First-principles data

Calculations on the (100) surface plane of CuIn2AsSe2 in I-4m2 (6.3 Å slab) with PET-MAD-S 1.6 (machine-learned potential) yield a surface energy of 0.6 J/m^2.